First-principles data

Crystal	Space group	Method	Result
Pb4Zr3TiO12	I4mm	DFT-r2SCAN	nearest neighbours (Ti–O) 1.75 Å; nearest neighbours (Zr–O) 1.97 Å; nearest neighbours (Pb–O) 2.48 Å
Ag5Al2 intermetallic	P-1	DFT-r2SCAN	nearest neighbours (Ag–Al) 2.74 Å
Sc4Ni3Cu2 intermetallic	C2/m	DFT-r2SCAN	nearest neighbours (Ni–Ni) 2.34 Å; nearest neighbours (Sc–Ni) 2.50 Å; nearest neighbours (Ni–Cu) 2.54 Å
PtN2H8O2Cl2	P2_1/m	r2SCAN+rVV10	nearest neighbours (H–O) 0.97 Å; nearest neighbours (N–H) 1.02 Å; nearest neighbours (Pt–O) 1.99 Å; nearest neighbours (H–Cl) 2.25 Å